DFT results

When Nb2Fe (space group I4/mcm) is calculated with HSE06, the unit cell volume (12 atoms) is 184.0 Å³.
When TaRh2 (space group Cmcm) is calculated with PBEsol, the cell volume V (12 atoms) is 177.2 Å³.
When Cu2MnTiO6 (space group P1) is calculated with r2SCAN+U, the unit cell volume (Z = 1) is 99.90 Å³.
When InSn4Te2 (space group R3m) is calculated with r2SCAN, the conventional cell volume (hexagonal axes) is 1491 Å³, the number of formula units Z is 6 and the volume per atom is 35.49 Å³.
We ran r2SCAN+rVV10 on Sr3PbS4 (space group Pmmm) and found that its unit-cell volume is 216.1 Å³ and its number of formula units Z is 1.
We ran PBEsol on CaCu2O3 (space group Pmmn) and found that its cell volume (12 atoms) is 145.3 Å³.
When MnFePb2 (space group P4/mmm) is calculated with PBEsol, the unit cell volume (4 atoms) is 77.68 Å³.
We ran PET-OMat-S (machine-learned potential) on SiGe (space group Pmma) and found that its conventional cell volume is 87.78 Å³, its number of formula units Z is 2 and its volume per atom is 21.95 Å³.
We ran GFN1-xTB (tight binding) on GaAl5As5P (space group Pm) and found that its unit-cell volume is 263.0 Å³ and its number of formula units Z is 1.
When ZrSi2N4 (space group Cc) is calculated with MACE-MPA-0 (machine-learned potential), the cell volume V (28 atoms) is 309.3 Å³ and the volume per atom is 11.05 Å³.
We ran PBEsol on niobium pentoxide (Nb2O5) (space group Pbam) and found that its volume of the conventional unit cell is 242.6 Å³ and its number of formula units Z is 2.
When V4O5 (space group C2/m) is calculated with r2SCAN+U, the volume of the unit cell (18 atoms) is 182.3 Å³ and the volume per atom is 10.13 Å³.